{"compound": "InAlPAs", "space_group": "P3m1, No. 156", "system": "C_{As}, 1 in every 9 substituted", "method": "GGA-PBE", "theoretical largest energy gap near the Fermi level [eV]": 0.747, "theoretical HOMO-LUMO gap [eV]": 0.000}
{"compound": "gallium monophosphide (GaP)", "space_group": "R3̄m, No. 166", "system": "Ge_{Ga}, 1 in every 26 substituted", "method": "r2SCAN+D3(BJ)", "theoretical largest energy gap near the Fermi level [eV]": 0.929, "theoretical HOMO-LUMO gap [eV]": 0.000, "experiment": "undoped GaP (phase not stated): band gap = 2.32 eV (77 K, indirect)"}
{"compound": "Na₂Zn₃Te₄", "space_group": "P4̄3m, No. 215", "system": "V_{Na} (q = 0) (site 1 of 2), 36-atom supercell", "method": "GGA-PBEsol", "theoretical largest energy gap near the Fermi level [eV]": 0.859, "theoretical HOMO-LUMO gap [eV]": 0.000}
{"compound": "WMoSe2Te2", "space_group": "P3m1", "system": "V substituting for W, 1 in 4", "method": "r²SCAN", "theoretical largest energy gap near the Fermi level [eV]": 0.301, "theoretical HOMO-LUMO gap [eV]": 0.000}